DFT results

We ran r2SCAN on orthorhombic Ca3ZnAl4O10 (Pca21, orthorhombic) and found that its formation energy is -3.13 eV per atom. When WFe2 Laves phase is calculated with r2SCAN, the formation energy is 0.13 eV per atom. When trigonal Ru2Pt (P-3m1, trigonal) is calculated with r2SCAN, the formation energy is 0.02 eV per atom. We ran PBEsol on trigonal CGe14Si (P3m1, trigonal) and found that its formation energy is 0.19 eV per atom.